DFT results

crystal, space group, expt., functional, r2SCAN gap without the coupling [eV]
RbInMo2O8, Pnma, -, r²SCAN, 4.33
C₁₇H₁₂BrNO, P1̄, -, r²SCAN, 2.86
RbZnBr₃, Cmc2₁, -, r²SCAN, 4.18
Ag₂ZnBr₄, I4̄2m, -, r²SCAN, 2.39
SrAlB₃O₆F₂, P2₁/c, -, r²SCAN, 6.61
C₁₁H₈BrNO₃, P1̄, -, r²SCAN, 1.57
In₃AlSb₄, I4̄2m, -, r²SCAN, 0.60
SrAl₂As₂O₇, R32, -, r²SCAN, 4.78
LiCa₂LaTe₄, P2/m, -, r²SCAN, 1.22
C₁₃H₁₂N₄O₂S₂, P1̄, -, r²SCAN, 3.08
BaY₂Ge₃O₁₀, P2₁/m, -, r²SCAN, 4.40
TaTe₂Cl₂, C2/m, -, r²SCAN, 0.14
AlVO4-type AlPO₄, -, AlPO4 (phase not stated): optical gap 8.1 eV, r²SCAN, 6.53
SrCaAg2Sb2, P-3m1, -, r²SCAN, 0.07
Ba₂Cd₂O₂SeS, P3m1, -, r²SCAN, 2.10
Na₃LiCe₂O₆, C2/m, -, r²SCAN, 2.60